TmAl (Cmcm)
functional: r²SCAN+rVV10
unit-cell volume (8 atoms): 183.9 Å³